Compound  Space group  Case  Functional  Remark  Result
C16H10F4O2S2  C2/c  -  r2SCAN+rVV10  -  mh at 7° to the (100) plane normal 1.4 m0; hole mass 7° off the c-axis 45 m0
orthorhombic CsCuF5  Immm, orthorhombic  -  r2SCAN  -  a-axis electron effective mass 0.28 m0; electron effective mass along c 16 m0; effective mass of electrons along the crystallographic b axis 26 m0
orthorhombic Mn2Al5Ga  Pbam, orthorhombic  -  PBEsol+DMFT  not the ground state  maximum PM-phase persistent d-shell moment 2.062 μ_B; largest equal-time local magnetic moment of any d shell 2.605 μ_B
double perovskite Ba2LuSbO6  -  electron transport  HSE06+SOC  -  absolute Seebeck coefficient S(T = 600 K) at doping level N = 1e+18 cm⁻³ -451 uV/K; absolute Seebeck coefficient S(T = 600 K) at doping level N = 1e+19 cm⁻³ -257 uV/K; absolute Seebeck coefficient S(T = 600 K) at doping level N = 1e+20 cm⁻³ -96 uV/K
calcium orthostannate (010)/rhombohedral molybdenum disulfide (0001) junction  -  -  r2SCAN+rVV10  -  work of separation 0.60 J m-2; d_min (film–substrate) 3.07 Å; interface dipole (ID) -0.82 eV
MgZnSi2P4  I-4  -  r2SCAN  signs depend on the cell's orientation  nonlinear optical coefficient d14 48.5 pm/V; nonlinear optical coefficient d31 3.03 pm/V
orthorhombic ZnCrSnSe4  Imma, orthorhombic  -  r2SCAN  metallic, and in good metals electrons carry most of the heat  B/G 2.52; longitudinal wave speed cL 4.19 km/s; shear-wave speed cs 2.14 km/s; mean sound velocity vm 2.39 km/s; T_Debye 250 K; minimum phonon thermal conductivity 0.58 W m-1 K-1
tetragonal MnAlSi  I4/mmm, tetragonal  in the MnGaSi lattice  PBEsol  -  calculated band gap 0.0 eV